B3LYP gives perovskite rubidium cobalt trifluoride a m_spin(Co) of 2.65 μ_B. Experiment gives RbCoF3 (phase not stated) an ordered moment of 3 μB (for Co, 4.2 K).